Computed values

Q: What does r2SCAN give for BaSr2Ag2Sn2 (space group R-3m)?
A: The shear modulus is 21.0 GPa, the elastic modulus is 51.6 GPa, the transverse contraction ratio is 0.23, the mass density is 5.56 g/cm^3, the bulk modulus under hydrostatic loading is 29.3 GPa and the universal anisotropic index is 0.52.

Task: estimate the r²SCAN+rVV10 result for Si0.65Al0.35O0.68N0.76 glass (remark: a learned potential made the glass).
Answer: specific heat capacity in the harmonic approximation at 500 K 0.976 J g⁻¹ K⁻¹ and specific heat capacity in the harmonic approximation at 600 K 1.04 J g⁻¹ K⁻¹

Q: What does r²SCAN+rVV10 give for Na3BiO(OH)4·2H2O (space group P-1)?
A: The elastic stiffness C44 is 7.8 GPa, the elastic stiffness C55 is 9.0 GPa, the elastic stiffness C66 is 34.1 GPa, the elastic stiffness C14 is 1.6 GPa, the elastic stiffness C15 is 1.4 GPa and the elastic stiffness C16 is -2.3 GPa.

Task: estimate the HSE06+BSE result for C6Br4O6Ru2 (space group C2/m).
Answer: lowest optically allowed excitonic transition energy 2.325 eV

Q: What does r2SCAN give for V8Ga2C3N3 (space group P-3m1)?
A: The number of 2p electrons per carbon atom in filled states is 3.3, the normalized first moment of the occupied C 2p projected density of states about E_F is -4.66 eV, the number of 2p electrons per nitrogen atom in filled states is 4.2 and the normalized first moment of the occupied N 2p projected density of states about E_F is -5.80 eV.

Q: What does r2SCAN give for CdIn32Sn8S31 (space group P1)?
A: The bulk elastic modulus is 30 GPa.

Task: estimate the r²SCAN+rVV10 result for CsCe2CuSeS3 (space group Cmcm).
Answer: average electron effective mass 0.89 m0

Task: estimate the HSE06 result for chalcopyrite CdSnP2 (space group I-42d).
Answer: V/N 25.5 Å³/atom

Task: estimate the r2SCAN result for LaRhF7 (space group P2_1/c).
Answer: shear modulus 22.9 GPa, elastic modulus 57.4 GPa, transverse contraction ratio 0.25, mass density 4.42 g/cm^3, bulk modulus under hydrostatic loading 35.2 GPa and universal anisotropic index 3.7

Task: estimate the r2SCAN result for an ErSi contact on InP (100).
Answer: interfacial energy -0.24 J/m^2

Task: estimate the r2SCAN result for GaTaO2 (space group Cmcm).
Answer: formation energy per atom -1.89 eV atom⁻¹

Task: estimate the r2SCAN result for NaLi2Se3S6 (space group Imm2).
Answer: formation energy per atom -0.49 eV atom⁻¹

Q: What does r2SCAN give for Mg2ZrTi (space group P4mm)?
A: The zirconium electric field gradient (V_zz) is -3.71 ×10²¹ V/m², the asymmetry parameter η of the Zr EFG tensor is 0.00, the size of the Zr NMR quadrupolar coupling C_Q is 15.8 MHz, the position of the highest-frequency peak in the zirconium NQR spectrum is 4.74 MHz, the titanium electric field gradient (V_zz) is -0.48 ×10²¹ V/m² and the asymmetry parameter η of the Ti EFG tensor is 0.00.

Q: What does HSE06 give for K2LiMnO4 (space group C2/m)?
A: The max. abs. magnetic moment per Mn atom (within atomic spheres) is 1.56 μB.

Q: What does HSE06 give for BaSiSe3 (space group C2/m)?
A: The calculated max. energy gap near E_F is 3.088 eV and the calculated E_LUMO − E_HOMO is 3.088 eV.

Task: estimate the HSE06 result for cubic dirubidium hexafluoromanganate.
Answer: max. abs. magnetic moment per Mn atom (within atomic spheres) 2.53 μB

Task: estimate the r2SCAN result for Co8Ni23Ag (space group P4/mmm).
Answer: mass density 9.21 g/cm^3, ΔE vs. competing phases 69 meV atom⁻¹, crystal binding energy relative to isolated atoms 4.56 eV atom⁻¹ and density of states at the Fermi energy 1.02 per eV per atom

Task: estimate the r²SCAN+U result for Ra2MnB6O12 (space group R-3).
Answer: average partial charge on radium by Bader partitioning 1.72 e, average partial charge on manganese by Bader partitioning 1.60 e, average partial charge on boron by Bader partitioning 2.41 e and average partial charge on oxygen by Bader partitioning -1.62 e

Task: estimate the r2SCAN result for Gd4Au2O9 (space group Pbcn).
Answer: average partial charge on gadolinium by Bader partitioning 2.18 e, average partial charge on gold by Bader partitioning 1.04 e and average partial charge on oxygen by Bader partitioning -1.20 e

Q: What does HSE06 give for LaMn4S8 (space group R-3m)?
A: The calculated single-spin-channel band gap is 1.58 eV.

Task: estimate the HSE06 result for NaAgCrCl6 (space group C2).
Answer: calculated E_g^dir 1.45 eV

Q: What does mTASK give for rock-salt NaCl (on the r2SCAN structure)?
A: The calculated electronic band gap is 10.13 eV.
As measured, it has a band gap of 8.97 eV.

Task: estimate the r2SCAN result for the (001) surface of Hf3N4 (space group Cmcm) (another cut) (remark: may be polar).
Answer: specific surface energy 1.90 J/m^2

Q: What does r²SCAN+rVV10 give for In (101) bonded to corundum-type Ga2O3 (0001) (remark: this method failed a lab check: a work of adhesion's change between two substrates)?
A: The work of separation is 0.94 J/m^2, the min(W_sep, 2γ_metal) is 0.94 J/m^2 and the wetting angle is 34 °.

Q: What does r2SCAN give for the (021) surface of Zr3Co (space group Cmcm) (ending in Zr over ZrCo)?
A: The outward displacement of the outermost Zr atoms relative to the slab centre is -0.38 Å.

Q: What does r²SCAN+rVV10 give for BaSn2O2(OH)2 (space group P2_1/m)?
A: The ΔE_hull is 30 meV atom⁻¹, the crystal binding energy relative to isolated atoms is 4.56 eV atom⁻¹, the mass density is 4.99 g/cm^3 and the heat of formation with spin-orbit effects included is -1.757 eV atom⁻¹.

Q: What does G₀W₀@r²SCAN give for AlVBO4 (space group Pnma) (start: r²SCAN)?
A: The fundamental gap from single-shot GW on top of r²SCAN is 4.68 eV, the G0W0/r2SCAN lowest spin-allowed direct bandgap is 4.80 eV, the exchange splitting of the conduction band minimum from G0W0 on top of r2SCAN is 0.00 eV and the VBM spin splitting from G0W0 with an r2SCAN starting point is 0.00 eV.

Task: estimate the vdW-DF3-opt2 result for PtHfTe4 (space group P2_1/m).
Answer: V/N 27.9 Å³/atom

Task: estimate the r2SCAN result for Sc3PdGa3 (space group C2/m).
Answer: minimum palladium–gallium bond distance d_min 2.46 Å, Ga–Ga nearest-neighbor distance 2.52 Å and minimum scandium–gallium bond distance d_min 2.86 Å

Task: estimate the r2SCAN result for a neutral O-site vacancy (V_O) in Sr2Ti6O13 (space group C2/m).
Answer: change in total supercell magnetisation on introducing a vacancy 0.02 μB

Q: What does HSE06 give for Ba2CuAg (space group R3m)?
A: The formation energy per atom is -0.15 eV atom⁻¹.

Task: estimate the r²SCAN+rVV10 result for TiW (110) (Fd-3m) [bcc (110)] on MgGeP2 (110) (I-42d) (remark: this method failed a lab check: work of separation).
Answer: work of separation 3.12 J/m^2